- tungsten sulfoselenide (space group P-6m2), conduction electrons: r²SCAN + spin-orbit coupling (remark: The undoped crystal's own electrons and holes change the coefficient by 10 μV/K or more up to 10¹⁹ per cm³ at 900 K, and the second set's often at heavier doping and lower temperature too. Those values hang on the gap, and on giving electrons and holes the same relaxation time. r2SCAN usually makes a gap too narrow. HSE06 gives these bands a gap of 0.98 eV) 300 K Seebeck coefficient when doped to 1e+18 carriers per cubic centimeter -503 μV K⁻¹, 300 K Seebeck coefficient when doped to 1e+19 carriers per cubic centimeter -305 μV K⁻¹, 300 K Seebeck coefficient when doped to 1e+20 carriers per cubic centimeter -115 μV K⁻¹, 300 K Seebeck coefficient when doped to 1e+21 carriers per cubic centimeter -40 μV K⁻¹
- Bi6SeO12 (space group R-3), p-type conduction: HSE06 + spin-orbit coupling 300 K Seebeck coefficient when doped to 1e+18 carriers per cubic centimeter 636 μV K⁻¹, 300 K Seebeck coefficient when doped to 1e+19 carriers per cubic centimeter 438 μV K⁻¹, 300 K Seebeck coefficient when doped to 1e+20 carriers per cubic centimeter 247 μV K⁻¹, 300 K Seebeck coefficient when doped to 1e+21 carriers per cubic centimeter 94 μV K⁻¹